According to r2SCAN+rVV10, AgBiI₄ (silver bismuth tetraiodide) (space group Imma) has a unit cell volume of 912.2 Å³ and a number of formula units Z of 4.

At the PET-MAD-S 1.6 (machine-learned potential) level, Na2Ag2SeTe (space group P4mm) shows a unit cell volume (6 atoms) of 142.5 Å³.

According to DFT (PBEsol), BiInS₂ (space group P2₁/m) has a unit cell volume of 202.6 Å³ and a number of atoms in the cell of 8.

According to DFT (PBEsol), CoRu (space group R3̄m) has a unit cell volume (hexagonal axes) of 71.66 Å³ and a number of atoms in the cell of 6.